Calculated properties

r2SCAN+rVV10 gives skippenite (Bi2TeSe2) (space group R-3m) a bulk modulus divided by modulus of rigidity of 1.67, a longitudinal wave speed c_L of 2.80 km s⁻¹, a S-wave velocity V_S of 1.61 km s⁻¹, a mean sound speed of 1.79 km s⁻¹, a Debye temperature of 170 K and a κ_L,min of 0.34 W/m-K.

r2SCAN gives Ba4Ir3NbO12 (space group R-3m) a bulk modulus divided by modulus of rigidity of 2.63, a longitudinal wave speed c_L of 5.09 km s⁻¹, a S-wave velocity V_S of 2.56 km s⁻¹, a mean sound speed of 2.87 km s⁻¹, a Debye temperature of 356 K and a κ_L,min of 0.99 W/m-K.

r2SCAN gives Sr3V2S8 (space group R-3m) a bulk modulus divided by modulus of rigidity of 3.69, a longitudinal wave speed c_L of 4.33 km s⁻¹, a S-wave velocity V_S of 1.93 km s⁻¹, a mean sound speed of 2.18 km s⁻¹, a Debye temperature of 224 K and a κ_L,min of 0.54 W/m-K.

r2SCAN gives Mg2AlCr3S8 (space group R-3m) a bulk modulus divided by modulus of rigidity of 2.35, a longitudinal wave speed c_L of 6.69 km s⁻¹, a S-wave velocity V_S of 3.49 km s⁻¹, a mean sound speed of 3.90 km s⁻¹, a Debye temperature of 437 K and a κ_L,min of 1.1 W/m-K.

r2SCAN predicts that NdPdSn (space group P-62m) (remark: metallic, and in good metals electrons carry most of the heat) has a bulk modulus divided by modulus of rigidity of 2.11, a longitudinal wave speed c_L of 4.19 km s⁻¹, a S-wave velocity V_S of 2.26 km s⁻¹, a mean sound speed of 2.52 km s⁻¹, a Debye temperature of 264 K and a κ_L,min of 0.60 W/m-K.

r2SCAN predicts that YAg2Al2 (space group I4/mmm) (remark: metallic, and in good metals electrons carry most of the heat) has a bulk modulus divided by modulus of rigidity of 2.84, a longitudinal wave speed c_L of 4.64 km s⁻¹, a S-wave velocity V_S of 2.27 km s⁻¹, a mean sound speed of 2.55 km s⁻¹, a Debye temperature of 280 K and a κ_L,min of 0.69 W/m-K.

r2SCAN gives Sr2Ag3InGa4 (space group P-4m2) (remark: metallic, and in good metals electrons carry most of the heat) a bulk modulus divided by modulus of rigidity of 2.39, a longitudinal wave speed c_L of 3.75 km s⁻¹, a S-wave velocity V_S of 1.95 km s⁻¹, a mean sound speed of 2.18 km s⁻¹, a Debye temperature of 230 K and a κ_L,min of 0.54 W/m-K.

r2SCAN gives La2Mg4CoPd (space group Amm2) (remark: metallic, and in good metals electrons carry most of the heat) a bulk modulus divided by modulus of rigidity of 1.97, a longitudinal wave speed c_L of 4.20 km s⁻¹, a S-wave velocity V_S of 2.31 km s⁻¹, a mean sound speed of 2.58 km s⁻¹, a Debye temperature of 268 K and a κ_L,min of 0.60 W/m-K.

r2SCAN gives Rb2NaNpF6 (space group P-1) a bulk modulus divided by modulus of rigidity of 3.75, a longitudinal wave speed c_L of 3.15 km s⁻¹, a S-wave velocity V_S of 1.40 km s⁻¹, a mean sound speed of 1.58 km s⁻¹, a Debye temperature of 178 K and a κ_L,min of 0.47 W/m-K.

r2SCAN gives Au4Zn3Ga (space group I4/mmm) (remark: metallic, and in good metals electrons carry most of the heat) a bulk modulus divided by modulus of rigidity of 7.62, a longitudinal wave speed c_L of 3.31 km s⁻¹, a S-wave velocity V_S of 1.11 km s⁻¹, a mean sound speed of 1.26 km s⁻¹, a Debye temperature of 149 K and a κ_L,min of 0.49 W/m-K.

r2SCAN gives Hf4AuZnC2 (space group P-6m2) (remark: metallic, and in good metals electrons carry most of the heat) a bulk modulus divided by modulus of rigidity of 1.89, a longitudinal wave speed c_L of 4.46 km s⁻¹, a S-wave velocity V_S of 2.48 km s⁻¹, a mean sound speed of 2.76 km s⁻¹, a Debye temperature of 324 K and a κ_L,min of 0.81 W/m-K.

r2SCAN predicts that BaSc2F8 (space group C2/m) has a bulk modulus divided by modulus of rigidity of 2.66, a longitudinal wave speed c_L of 5.95 km s⁻¹, a S-wave velocity V_S of 2.98 km s⁻¹, a mean sound speed of 3.34 km s⁻¹, a Debye temperature of 431 K and a κ_L,min of 1.2 W/m-K.